First-principles data

r²SCAN shifted to the HSE06 gap gives rhombohedral GaCr3TiSe8 [R3m, No. 160] a static index of refraction (electronic only) of 3.22, a high-frequency dielectric constant of 10.4, an index of refraction n for 589 nm light of 3.98, a Δn(λ → ∞) of 0.010, a birefringence at 589 nm of 0.578 and a lowest photon energy with direct absorption coefficient α_dir ≥ 1 μm⁻¹ of 1.18 eV.

r²SCAN shifted to the HSE06 gap gives monoclinic LiBi2IrO6 [P21/c, No. 14] a static index of refraction (electronic only) of 2.99, a high-frequency dielectric constant of 8.95, an index of refraction n for 589 nm light of 2.07, a Δn(λ → ∞) of 0.403, a birefringence at 589 nm of 0.527 and a lowest photon energy with direct absorption coefficient α_dir ≥ 1 μm⁻¹ of 1.49 eV.